Computed values

We ran r²SCANh on EuMg2Sb2 (P-3m1) (remark: in its own antiferromagnetic order) and found that its total magnetic moment is 0.00 μB per formula unit.

When Cs2Pb2Se3 (I213) is calculated with r²SCAN+rVV10, the total magnetic moment is 0.00 μB per formula unit.

When ScTe5 (Fmm2) is calculated with r²SCAN+rVV10, the total magnetic moment is 0.00 μB per formula unit.

We ran DFT-r2SCAN on Ba4SnTeS4 (I4/mmm) and found that its total magnetic moment is 0.00 μB per formula unit.

We ran r²SCANh on PtGe23N32 (R-3m) and found that its total magnetic moment is 0.00 μB per formula unit.

We ran DFT-HSE06 on Cu2CdSiSe4 (Pmn21) and found that its total magnetic moment is 0.00 μB per formula unit.

When WFeCo4Al2 (R-3m) is calculated with DFT-r2SCAN (remark: another spin order may be lower), the total magnetic moment is 8.0 μB per formula unit.

When Fe2CoNi2 (I4mm) is calculated with DFT (LDA) (remark: another spin order may be lower), the total magnetic moment is 7.98 μB per formula unit.

We ran DFT-r2SCAN on LiCuSb (F-43m) and found that its total magnetic moment is 0.00 μB per formula unit.

When CoPd3 (P63/mmc) is calculated with DFT-r2SCAN, the total magnetic moment is 3.16 μB per formula unit.

We ran DFT-r2SCAN on Y3Tl2C2 (R-3m) and found that its total magnetic moment is 0.00 μB per formula unit.

When K3P11 (Pbcn) is calculated with r²SCAN+rVV10, the total magnetic moment is 0.00 μB per formula unit.